Computed values

HSE06 gives hexagonal zirconium nitride (P-62m) a unit-cell volume of 78.09 Å³ and a number of formula units Z of 3.
r2SCAN predicts that Ag3O (P-3m1) has a unit-cell volume of 59.72 Å³ and a number of formula units Z of 1.